| formula | symmetry | system | method | linear specific heat coefficient γ [mJ/(mol K²)] |
|---|---|---|---|---|
| Pd2Pt2Co | I4mm | lattice fixed to that of CoPt2Ni2 | PBEsol+DMFT | 38.765 |